DFT results

formula; space group; method; result
SrDySi₄N₇; #186; r2SCAN shifted to the HSE06 gap; "refractive index extrapolated to infinite wavelength 2.12; electronic dielectric constant 4.48; refractive index at a wavelength of 589 nm 2.16; optical anisotropy Δn in the long-wavelength limit 0.010; birefringence value (Δn) at λ = 589 nm 0.013; Abbe number Vd 35"
BaAg₂CuV₂O₈; #2; r2SCAN shifted to the HSE06 gap; "refractive index extrapolated to infinite wavelength 2.09; electronic dielectric constant 4.38; refractive index at a wavelength of 589 nm 2.16; optical anisotropy Δn in the long-wavelength limit 0.057; birefringence value (Δn) at λ = 589 nm 0.065; Abbe number Vd 22"
BiCd₃GaO₆; #160; r2SCAN shifted to the HSE06 gap; "refractive index extrapolated to infinite wavelength 2.15; electronic dielectric constant 4.61; refractive index at a wavelength of 589 nm 2.30; optical anisotropy Δn in the long-wavelength limit 0.037; birefringence value (Δn) at λ = 589 nm 0.064; direct optical absorption onset E_onset at 1 μm⁻¹ 2.42 eV"
SrSeO3; P21/c; r2SCAN+rVV10 shifted to the HSE06 gap; "refractive index extrapolated to infinite wavelength 1.85; electronic dielectric constant 3.43; refractive index at a wavelength of 589 nm 1.88; optical anisotropy Δn in the long-wavelength limit 0.100; birefringence value (Δn) at λ = 589 nm 0.106; Abbe number Vd 41"
Ca2AuP; Fm-3m; r2SCAN shifted to the HSE06 gap with spin–orbit coupling; "refractive index extrapolated to infinite wavelength 5.72; electronic dielectric constant 32.7; refractive index at a wavelength of 589 nm 3.22; direct optical absorption onset E_onset at 1 μm⁻¹ 0.29 eV; calculated absorption threshold measured from the band-gap energy 0.10 eV; direct optical absorption onset E_onset at 10 μm⁻¹ 0.81 eV"
Tl₃Bi₂SbSe₆; #12; r2SCAN+rVV10 shifted to the HSE06 gap; "refractive index extrapolated to infinite wavelength 4.30; electronic dielectric constant 18.5; refractive index at a wavelength of 589 nm 5.29; optical anisotropy Δn in the long-wavelength limit 0.154; birefringence value (Δn) at λ = 589 nm 0.097; direct optical absorption onset E_onset at 1 μm⁻¹ 0.78 eV"
LaUCl₆; #174; r2SCAN+U shifted to the HSE06 gap; "refractive index extrapolated to infinite wavelength 1.89; electronic dielectric constant 3.58; refractive index at a wavelength of 589 nm 1.93; optical anisotropy Δn in the long-wavelength limit 0.046; birefringence value (Δn) at λ = 589 nm 0.051; Abbe number Vd 30"
lanthanum orthoantimonate; #15; r2SCAN shifted to the HSE06 gap; "refractive index extrapolated to infinite wavelength 1.96; electronic dielectric constant 3.83; refractive index at a wavelength of 589 nm 1.99; optical anisotropy Δn in the long-wavelength limit 0.042; birefringence value (Δn) at λ = 589 nm 0.043; Abbe number Vd 39"